First-principles data

formula, symmetry, system, theory, result
MgTiCuZn, F-43m, at 5 GPa, PET-OMat-S (machine-learned potential), lowest q = 0 optical phonon frequency ν_opt (minus sign if imaginary) 136.4 cm^-1
PoSc, P63/mmc, -, r2SCAN, rigidity modulus 27 GPa; Young's modulus E 70 GPa
Cs2K2NaO6Re, C2/m, -, r2SCAN, O 2p electron count per atom (filled states) 5.0; centroid of the occupied O 2p PDOS (E_VBM = 0) -1.59 eV
Sc3Zr4TaN8, R-3m, -, r2SCAN, electronic density of states N(EF) with SO coupling 0.28 per eV per atom; cohesive energy per atom with spin-orbit coupling (SOC) 6.97 eV/atom
CrRh9Ta2, P-3m1, -, PBEsol, volume 13.9 Å^3/atom
Bi4Te5Se, P2/m, -, rev-vdW-DF2, magnetization M 0.00 μB per atom
Ba2BiO6P, Fm-3m, -, PBEsol, lowest q = 0 optical phonon frequency ν_opt (minus sign if imaginary) 107.8 cm^-1; mean high-frequency relative permittivity 5.386; long-wavelength refractive index n∞ averaged over polarisation directions 2.321; optical birefringence (extraordinary minus ordinary) 0.000
BaMg7Zn24O32, P1, -, r²SCANh, magnetization M 0.00 μB per atom